NiCu₅ [#12]
functional: MEAM (force field)
unit-cell volume (12 atoms): 139.7 Å³

Ti₂TaNbN₄ [#10]
functional: PBE
volume of the unit cell (8 atoms): 81.55 Å³

CaYIr₂Rh₂ [#44]
functional: HSE06
unit cell volume (12 atoms): 210.4 Å³

TbFe₄P₁₂ [#204]
functional: r2SCAN
unit-cell volume (Z = 2): 466.8 Å³

Mg₄Zn₃ [#139]
functional: r2SCAN
unit cell volume (14 atoms): 258.0 Å³
volume per atom: 18.43 Å³

ScGa2AlO6 [R3]
functional: PET-OMAD-S (machine-learned potential)
volume of the conventional unit cell (hexagonal axes): 294.8 Å³
number of atoms in the cell: 30
volume per atom: 9.826 Å³

NaMnPbO4 [Cmcm]
functional: PBE+U
cell volume (Z = 4): 441.0 Å³

ordered CdTe₀.₇₅S₀.₂₅ [#215]
functional: LDA
cell volume V (8 atoms): 241.5 Å³

SrCuH₄ [#140]
functional: SevenNet-0 (machine-learned potential)
unit cell volume (24 atoms): 293.9 Å³

TiSn3O8 [P2]
functional: r2SCAN+rVV10
unit-cell volume (12 atoms): 136.4 Å³

Ba₂SnS₃F₂ [#62]
functional: r2SCAN
volume of the unit cell (Z = 4): 769.0 Å³

Sr₂LaCu [#99]
functional: r2SCAN
unit cell volume: 149.9 Å³
number of formula units Z: 1
volume per atom: 37.49 Å³

RbKGaF₅ [#47]
functional: r2SCAN
volume of the unit cell: 142.1 Å³
number of atoms in the cell: 8

Cs2PdCl6 [Fm-3m]
functional: PET-MAD-S 1.6 (machine-learned potential)
unit cell volume: 1100 Å³
number of atoms in the cell: 36

Cu (copper)
functional: SCAN
unit-cell volume (4 atoms): 45.28 Å³

ordered Sn₀.₅Ge₀.₃Si₀.₂ [#8]
functional: PET-MAD-S 1.6 (machine-learned potential)
unit cell volume (20 atoms): 565.1 Å³